Computed values

MACE-MPA-0 (machine-learned potential) predicts that tetragonal YC2 (applied [001]–[100] shear of +2.25%) has a minimum optical phonon frequency ω_min at the Γ point (imaginary modes negative) of 283.4 cm-1.

PET-OMat-S (machine-learned potential) predicts that Ni3GeSi (Cmcm) has a minimum optical phonon frequency ω_min at the Γ point (imaginary modes negative) of 106.2 cm-1.